Computed values

Crystal; Space group; Theory; Result; measured
TlAuS; No. 63; vdW-DF-cx; density 9.34 g/cm³; -
Rb₂AgCuCl₆; No. 225; r2SCAN+rVV10; "density 3.85 g/cm³; cohesive energy 3.09 eV/atom; states at Fermi level 0.267 per eV per atom"; -
Ba2Mn3P2O2; I4/mmm; DFT-r2SCAN; "density 5.26 g/cm³; energy above competing phases -1 meV/atom; cohesive energy 4.58 eV/atom; states at Fermi level 0.27 per eV per atom"; -
chalcopyrite ZnGeAs2; I-42d; DFT-r2SCAN; density 5.30 g/cm³; density 5.32 g/cm³ (chalcopyrite)
LuYS₃; No. 63; DFT-r2SCAN; "density 5.44 g/cm³; energy above competing phases 12 meV/atom; cohesive energy 5.82 eV/atom"; -
CeSnSe₄; No. 44; r2SCAN+rVV10; "density 5.66 g/cm³; energy above competing phases 75 meV/atom; cohesive energy 4.21 eV/atom"; -
tetragonal Mn2B; I4/mcm; DFT-r2SCAN; "density 7.17 g/cm³; states at Fermi level 0.37 per eV per atom"; density 7.2 g/cm³ (tetragonal, 298 K)
MnNiSbAs; P3m1; DFT-r2SCAN; "density 7.38 g/cm³; energy above competing phases 103 meV/atom; cohesive energy 3.57 eV/atom; states at Fermi level 0.48 per eV per atom"; -
CuMoCl₅; No. 12; r2SCAN+rVV10; "density 3.66 g/cm³; energy above competing phases -9 meV/atom; cohesive energy 3.46 eV/atom"; -
Ti₂Sn; No. 194; DFT-r2SCAN; "density 6.52 g/cm³; energy above competing phases 14 meV/atom; cohesive energy 4.58 eV/atom; states at Fermi level 0.26 per eV per atom"; -
BaCu2GeSe4; I222; DFT-r2SCAN; "density 5.18 g/cm³; energy above competing phases 41 meV/atom; cohesive energy 3.79 eV/atom"; BaCu2GeSe4 (trigonal, P31): density 5.451 g/cm³ (from X-ray cell)
ScAl; Cmcm; DFT-r2SCAN; "density 2.97 g/cm³; energy above competing phases 33 meV/atom; cohesive energy 4.25 eV/atom; states at Fermi level 0.64 per eV per atom"; -
Cs₂MgGe₄; No. 216; DFT-r2SCAN; "density 4.28 g/cm³; energy above competing phases 43 meV/atom; cohesive energy 2.89 eV/atom"; -
Ru₃Be; No. 129; DFT-r2SCAN; "density 10.70 g/cm³; energy above competing phases 77 meV/atom; cohesive energy 5.77 eV/atom; states at Fermi level 0.81 per eV per atom"; -
ErCu₄Cd; No. 216; DFT-PBE; "density 9.51 g/cm³; energy above competing phases -61 meV/atom; states at Fermi level 0.47 per eV per atom"; -
Ag₂MnF₆; No. 162; r2SCAN+U; density 5.19 g/cm³; -
half-Heusler TiPtGe; No. 216; DFT-r2SCAN; "density 9.97 g/cm³; energy above competing phases -234 meV/atom; cohesive energy 5.71 eV/atom"; -
cubic cesium metatantalate; -; r2SCAN+rVV10; "density 8.73 g/cm³; cohesive energy 6.24 eV/atom"; -
YMo₂Si₂C; No. 123; DFT-r2SCAN; "density 6.21 g/cm³; energy above competing phases 72 meV/atom; cohesive energy 5.86 eV/atom; states at Fermi level 0.46 per eV per atom"; -
cubic lanthanum oxide fluoride; No. 216; DFT-r2SCAN; "density 6.09 g/cm³; energy above competing phases 48 meV/atom; cohesive energy 6.66 eV/atom"; LaOF (phase not stated): density 6.02 g/cm³
ζ-diiron nitride; -; DFT-r2SCAN; "density 6.86 g/cm³; energy above competing phases 101 meV/atom; cohesive energy 4.71 eV/atom; states at Fermi level 0.64 per eV per atom"; Fe2N (phase not stated): density 7.08 g/cm³ (X-ray density)
Li4TeO5; P-1; DFT-PBE; "density 4.09 g/cm³; energy above competing phases -31 meV/atom; cohesive energy 4.18 eV/atom"; -
Li₂PaF₇; No. 160; DFT-r2SCAN; "density 3.13 g/cm³; cohesive energy 5.21 eV/atom"; -
CaF2-type nickel disilicide; -; DFT-PBE; "density 4.72 g/cm³; energy above competing phases -19 meV/atom; cohesive energy 4.98 eV/atom; states at Fermi level 0.30 per eV per atom"; density 4.84 g/cm³ (C1 (CaF2 type))
Li₂NiCoO₄; No. 10; r2SCAN+U; "density 4.97 g/cm³; energy above competing phases 10 meV/atom"; -
LuB₂C₂; No. 127; DFT-r2SCAN; "density 7.57 g/cm³; cohesive energy 6.87 eV/atom; states at Fermi level 0.15 per eV per atom"; -
lithium zinc orthosilicate; No. 7; DFT-r2SCAN; "density 3.50 g/cm³; energy above competing phases -39 meV/atom; cohesive energy 5.08 eV/atom"; -
KBiO₂; No. 15; DFT-PBE; "density 5.72 g/cm³; energy above competing phases -38 meV/atom; cohesive energy 3.78 eV/atom"; -
NaEuS₂; No. 166; DFT-r2SCAN; "density 4.17 g/cm³; cohesive energy 4.09 eV/atom; states at Fermi level 0.63 per eV per atom"; -
ThMnRh₂; No. 225; DFT-r2SCAN; "density 10.97 g/cm³; cohesive energy 5.62 eV/atom; states at Fermi level 0.51 per eV per atom"; -
GaRuO₄; No. 65; DFT-r2SCAN; "density 6.24 g/cm³; energy above competing phases 20 meV/atom; cohesive energy 4.87 eV/atom; states at Fermi level 0.11 per eV per atom"; -
Mo₂MnB₂; No. 127; DFT-PBE; "density 8.39 g/cm³; energy above competing phases -22 meV/atom; cohesive energy 6.28 eV/atom; states at Fermi level 0.46 per eV per atom"; -